Calculations on scandium monosulfide (ScS) (P6_3/mmc, no. 194) with DFT-r2SCAN (remark: metallic, and in good metals electrons carry most of the heat) yield a B/G of 1.75, a longitudinal elastic wave velocity (v_l) of 7.17 km s⁻¹, a transverse wave speed c_T of 4.08 km s⁻¹, a mean sound velocity v_m of 4.54 km s⁻¹, a T_D of 517 K and a minimum lattice contribution to the thermal conductivity of 1.2 W/m-K. With DFT-r2SCAN, we obtain for TiTa3C2As2 (P3m1) (remark: metallic, and in good metals electrons carry most of the heat) a B/G of 1.54, a longitudinal elastic wave velocity (v_l) of 5.99 km s⁻¹, a transverse wave speed c_T of 3.53 km s⁻¹, a mean sound velocity v_m of 3.91 km s⁻¹, a T_D of 484 K and a minimum lattice contribution to the thermal conductivity of 1.3 W/m-K. With r2SCAN+rVV10, we obtain for ZnGaAlTe3Se (P1, no. 1) a B/G of 1.66, a longitudinal elastic wave velocity (v_l) of 3.69 km s⁻¹, a transverse wave speed c_T of 2.13 km s⁻¹, a mean sound velocity v_m of 2.37 km s⁻¹, a T_D of 230 K and a minimum lattice contribution to the thermal conductivity of 0.47 W/m-K. Calculations on Sc2S3 (R-3c) with DFT-r2SCAN yield a B/G of 2.26, a longitudinal elastic wave velocity (v_l) of 6.92 km s⁻¹, a transverse wave speed c_T of 3.65 km s⁻¹, a mean sound velocity v_m of 4.08 km s⁻¹, a T_D of 439 K and a minimum lattice contribution to the thermal conductivity of 1.0 W/m-K. With DFT-r2SCAN, we obtain for Rh9Ir2Pt (P4/mmm, no. 123) (remark: metallic, and in good metals electrons carry most of the heat) a B/G of 1.80, a longitudinal elastic wave velocity (v_l) of 5.88 km s⁻¹, a transverse wave speed c_T of 3.33 km s⁻¹, a mean sound velocity v_m of 3.70 km s⁻¹, a T_D of 458 K and a minimum lattice contribution to the thermal conductivity of 1.2 W/m-K. Calculations on MoFeB2 (Amm2, no. 38) with DFT-r2SCAN (remark: metallic, and in good metals electrons carry most of the heat) yield a B/G of 1.57, a longitudinal elastic wave velocity (v_l) of 8.08 km s⁻¹, a transverse wave speed c_T of 4.74 km s⁻¹, a mean sound velocity v_m of 5.26 km s⁻¹, a T_D of 742 K and a minimum lattice contribution to the thermal conductivity of 2.2 W/m-K. Calculations on Y2Te4SO14 (P-1, no. 2) with DFT-r2SCAN yield a B/G of 1.92, a longitudinal elastic wave velocity (v_l) of 4.18 km s⁻¹, a transverse wave speed c_T of 2.32 km s⁻¹, a mean sound velocity v_m of 2.58 km s⁻¹, a T_D of 315 K and a minimum lattice contribution to the thermal conductivity of 0.83 W/m-K. With DFT-r2SCAN, we obtain for LaIr6Si4 (P-6m2, no. 187) (remark: metallic, and in good metals electrons carry most of the heat) a B/G of 2.17, a longitudinal elastic wave velocity (v_l) of 5.35 km s⁻¹, a transverse wave speed c_T of 2.86 km s⁻¹, a mean sound velocity v_m of 3.19 km s⁻¹, a T_D of 385 K and a minimum lattice contribution to the thermal conductivity of 1.0 W/m-K. With r2SCAN+rVV10, we obtain for Sr2Y3Te6 (C2/m, no. 12) (remark: metallic, and in good metals electrons carry most of the heat) a B/G of 1.60, a longitudinal elastic wave velocity (v_l) of 3.71 km s⁻¹, a transverse wave speed c_T of 2.17 km s⁻¹, a mean sound velocity v_m of 2.40 km s⁻¹, a T_D of 219 K and a minimum lattice contribution to the thermal conductivity of 0.42 W/m-K. Calculations on Ti8TaNb6 (R-3, no. 148) with DFT-r2SCAN (remark: metallic, and in good metals electrons carry most of the heat) yield a B/G of 6.54, a longitudinal elastic wave velocity (v_l) of 4.71 km s⁻¹, a transverse wave speed c_T of 1.68 km s⁻¹, a mean sound velocity v_m of 1.90 km s⁻¹, a T_D of 217 K and a minimum lattice contribution to the thermal conductivity of 0.66 W/m-K. With DFT-r2SCAN, we obtain for Sr3Ca2(PO4)3F (P1, no. 1) a B/G of 1.87, a longitudinal elastic wave velocity (v_l) of 6.16 km s⁻¹, a transverse wave speed c_T of 3.44 km s⁻¹, a mean sound velocity v_m of 3.83 km s⁻¹, a T_D of 479 K and a minimum lattice contribution to the thermal conductivity of 1.3 W/m-K. Calculations on potassium triniobate (KNb3O8) (Cmcm, no. 63) with DFT-r2SCAN yield a B/G of 2.63, a longitudinal elastic wave velocity (v_l) of 5.00 km s⁻¹, a transverse wave speed c_T of 2.51 km s⁻¹, a mean sound velocity v_m of 2.82 km s⁻¹, a T_D of 339 K and a minimum lattice contribution to the thermal conductivity of 0.91 W/m-K. With DFT-r2SCAN, we obtain for CoPdSn4 (P4/mmm, no. 123) (remark: metallic, and in good metals electrons carry most of the heat) a B/G of 2.42, a longitudinal elastic wave velocity (v_l) of 4.02 km s⁻¹, a transverse wave speed c_T of 2.07 km s⁻¹, a mean sound velocity v_m of 2.32 km s⁻¹, a T_D of 251 K and a minimum lattice contribution to the thermal conductivity of 0.60 W/m-K. With r2SCAN+U, we obtain for MoPO4 (Cmcm, no. 63) a B/G of 1.99, a longitudinal elastic wave velocity (v_l) of 6.61 km s⁻¹, a transverse wave speed c_T of 3.63 km s⁻¹, a mean sound velocity v_m of 4.04 km s⁻¹, a T_D of 528 K and a minimum lattice contribution to the thermal conductivity of 1.5 W/m-K. With DFT-r2SCAN, we obtain for Sc5PdCu4 (P4/mmm, no. 123) (remark: metallic, and in good metals electrons carry most of the heat) a B/G of 2.31, a longitudinal elastic wave velocity (v_l) of 5.29 km s⁻¹, a transverse wave speed c_T of 2.77 km s⁻¹, a mean sound velocity v_m of 3.10 km s⁻¹, a T_D of 358 K and a minimum lattice contribution to the thermal conductivity of 0.91 W/m-K. With DFT-r2SCAN, we obtain for Ba2CaPtO6 (Fm-3m, no. 225) a B/G of 1.88, a longitudinal elastic wave velocity (v_l) of 5.48 km s⁻¹, a transverse wave speed c_T of 3.05 km s⁻¹, a mean sound velocity v_m of 3.40 km s⁻¹, a T_D of 414 K and a minimum lattice contribution to the thermal conductivity of 1.1 W/m-K. With r2SCAN+rVV10, we obtain for beta-mercury sulfide (F-43m, no. 216) a B/G of 4.73, a longitudinal elastic wave velocity (v_l) of 3.24 km s⁻¹, a transverse wave speed c_T of 1.31 km s⁻¹, a mean sound velocity v_m of 1.49 km s⁻¹, a T_D of 150 K and a minimum lattice contribution to the thermal conductivity of 0.38 W/m-K. In experiments on HgS (cinnabar, P3121), the longitudinal speed of sound is 2.4 km/s and the transverse speed of sound is 1.27 km/s. In experiments on HgS (phase not stated), the Debye temperature is 152 K (calorimetric, extrapolated to 0 K). With r2SCAN+rVV10, we obtain for C13H10N4S (C2/c, no. 15) a B/G of 2.01, a longitudinal elastic wave velocity (v_l) of 3.69 km s⁻¹, a transverse wave speed c_T of 2.02 km s⁻¹, a mean sound velocity v_m of 2.25 km s⁻¹, a T_D of 307 K and a minimum lattice contribution to the thermal conductivity of 0.90 W/m-K. With DFT-r2SCAN, we obtain for BeGeN2 (Pna2_1, no. 33) a B/G of 1.32, a longitudinal elastic wave velocity (v_l) of 9.19 km s⁻¹, a transverse wave speed c_T of 5.64 km s⁻¹, a mean sound velocity v_m of 6.22 km s⁻¹, a T_D of 885 K and a minimum lattice contribution to the thermal conductivity of 2.6 W/m-K. With DFT-r2SCAN, we obtain for FePd2 (P-3m1) (remark: metallic, and in good metals electrons carry most of the heat) a B/G of 2.82, a longitudinal elastic wave velocity (v_l) of 4.97 km s⁻¹, a transverse wave speed c_T of 2.44 km s⁻¹, a mean sound velocity v_m of 2.74 km s⁻¹, a T_D of 337 K and a minimum lattice contribution to the thermal conductivity of 0.93 W/m-K. With DFT-r2SCAN, we obtain for YMg2Pt4Al (R-3m, no. 166) (remark: metallic, and in good metals electrons carry most of the heat) a B/G of 3.71, a longitudinal elastic wave velocity (v_l) of 3.79 km s⁻¹, a transverse wave speed c_T of 1.69 km s⁻¹, a mean sound velocity v_m of 1.90 km s⁻¹, a T_D of 221 K and a minimum lattice contribution to the thermal conductivity of 0.60 W/m-K. With r2SCAN+rVV10, we obtain for Cu2HgSnSe4 (Pmn2_1, no. 31) a B/G of 3.00, a longitudinal elastic wave velocity (v_l) of 3.73 km s⁻¹, a transverse wave speed c_T of 1.79 km s⁻¹, a mean sound velocity v_m of 2.01 km s⁻¹, a T_D of 207 K and a minimum lattice contribution to the thermal conductivity of 0.48 W/m-K. With DFT-r2SCAN, we obtain for cadmium pyrovanadate (Cd2V2O7) (P-1, no. 2) a B/G of 2.92, a longitudinal elastic wave velocity (v_l) of 5.61 km s⁻¹, a transverse wave speed c_T of 2.72 km s⁻¹, a mean sound velocity v_m of 3.05 km s⁻¹, a T_D of 389 K and a minimum lattice contribution to the thermal conductivity of 1.1 W/m-K. With DFT-r2SCAN, we obtain for CuCoZrS4 (Imma, no. 74) a B/G of 2.49, a longitudinal elastic wave velocity (v_l) of 5.76 km s⁻¹, a transverse wave speed c_T of 2.94 km s⁻¹, a mean sound velocity v_m of 3.30 km s⁻¹, a T_D of 375 K and a minimum lattice contribution to the thermal conductivity of 0.95 W/m-K.